Computed values

crystal & space group & functional & unit-cell volume [Å³] & number of atoms in the cell \\
\hline
FeCoB2 & Pmn2_1, orthorhombic & r²SCAN & 62.64 & 8 \\